compound & symmetry & theory & plasma energy ħω_p [eV] & rms electron group velocity at E$_F$ [×10⁵ m/s] & product of electrical resistivity ρ and carrier mean free path λ [×10⁻¹⁶ Ω m²] & smallest principal plasma frequency [eV] & max. plasma freq. [eV] & resistivity scaling figure of merit ρλ for the best axis [×10⁻¹⁶ Ω m²] \\
\hline
Zn$_4$Y$_3$Si$_4$ & Immm & r²SCAN & 3.71 & 6.10 & 23.2 & 3.32 & 3.95 & 21.8 \\